Simulation summary

According to r²SCAN, Sc₁₀Ti₁₃N₂₇ (#8) has a magnetic moment per atom of 0.00 μB/atom.